compound  space group  functional  result
AlMo3  P4/mmm, no. 123  r²SCAN  cell volume 61.67 Å³; number of atoms in the cell 4; volume per atom 15.42 Å³
Ba3Sc2P4  Pnna, no. 52  r²SCAN  volume of the unit cell 1146 Å³; number of atoms in the cell 36
Sr2SiCN4  C2/m, no. 12  MACE-MPA-0 (machine-learned potential)  unit cell volume 304.6 Å³; number of formula units Z 2
La3Au2  R-3c, no. 167  r2SCAN+SOC  volume of the unit cell (hexagonal axes) 893.1 Å³; number of atoms in the cell 30
Na2BF3(BF4)2  P1  r²SCAN  volume of the conventional unit cell 206.6 Å³; number of atoms in the cell 16
Zr2SiGeO8  I-4m2, no. 119  r²SCAN  unit cell volume 272.9 Å³; number of formula units Z 2
nickel tungsten oxide  Pc, no. 7  r2SCAN+U+rVV10  conventional cell volume (Z = 2) 130.8 Å³
ZrNi4Zn2Ge  P4/mmm, no. 123  GGA-PBEsol  volume of the unit cell (8 atoms) 102.1 Å³
dicadmium stannate  C2/m, no. 12  LDA  volume of the conventional unit cell (14 atoms) 181.6 Å³; volume per atom 12.97 Å³
In2CO  P3m1, no. 156  GGA-PBE  cell volume V 69.04 Å³; number of formula units Z 1; volume per atom 17.26 Å³
TaSnTeS2Se  Cm, no. 8  r2SCAN+rVV10  unit cell volume 630.2 Å³; number of atoms in the cell 24; volume per atom 26.26 Å³
CuAg14Ge  Amm2, no. 38  r²SCAN  unit cell volume (Z = 2) 542.4 Å³
Li2AuIn  F-43m, no. 216  LDA  volume of the unit cell (Z = 4) 256.7 Å³
Cd4Hg2S4TeSe  P1  LDA  unit cell volume 316.5 Å³; number of formula units Z 1; volume per atom 26.38 Å³
W2S3Se  P3m1, no. 156  PET-OMAD-S+D3(BJ) (machine-learned potential)  volume of the conventional unit cell 102.5 Å³; number of formula units Z 1
trigonal trimagnesium dibismuthide  -  GGA-PBE  volume of the conventional unit cell 143.2 Å³; number of formula units Z 1
bismuth iron oxide  Cc, no. 9  r2SCAN+rVV10  cell volume 829.2 Å³; number of atoms in the cell 60
Sr2Au3Ga  Pmm2, no. 25  OFR2  cell volume (6 atoms) 147.3 Å³
ordered Cd0.5Zn0.5Se  P6_3mc, no. 186  MACE-MPA-0+D3(BJ) (machine-learned potential)  unit cell volume (8 atoms) 205.8 Å³; volume per atom 25.72 Å³
SnLaBiPbO6  R3  MACE-MPA-0+D3(BJ) (machine-learned potential)  volume of the unit cell (hexagonal axes, Z = 6) 959.9 Å³
Mg2SnSiP4  I-4, no. 82  PBE+D3  conventional cell volume 370.0 Å³; number of atoms in the cell 16
Ti2Se2S  Immm, no. 71  r²SCAN  unit-cell volume (10 atoms) 193.3 Å³; volume per atom 19.33 Å³
indium metal  I4/mmm, no. 139  PBE+D3(BJ)  unit cell volume 52.73 Å³; number of atoms in the cell 2
ordered Ga0.5Al0.5P  P-4m2, no. 115  MACE-MPA-0+D3(BJ) (machine-learned potential)  conventional cell volume (4 atoms) 80.88 Å³; volume per atom 20.22 Å³
Ba2Pd3O5  Cmmm, no. 65  GGA-PBEsol  unit cell volume (Z = 2) 311.7 Å³
lead disulfide  I4/mcm, no. 140  PET-OMat-S (machine-learned potential)  unit cell volume 290.5 Å³; number of atoms in the cell 12
CoPtSi4  R-3m, no. 166  GGA-PBEsol  unit-cell volume (hexagonal axes, Z = 6) 508.6 Å³; volume per atom 14.13 Å³
CaMgAgAu  Cm, no. 8  GGA-PBEsol  cell volume (8 atoms) 172.7 Å³
C29H23OP  Cc, no. 9  rVV10  unit cell volume (Z = 4) 2163 Å³
CsNaSeO4  P-3m1, no. 164  GGA-PBEsol  unit cell volume 250.0 Å³; number of formula units Z 2; volume per atom 17.86 Å³
TiPt2Al4  R-3m  GGA-PBEsol  volume of the unit cell (hexagonal axes) 327.8 Å³; number of atoms in the cell 21; volume per atom 15.61 Å³
Tc2FeSi  Fm-3m, no. 225  GGA-PBE  volume of the conventional unit cell 208.3 Å³; number of atoms in the cell 16; volume per atom 13.02 Å³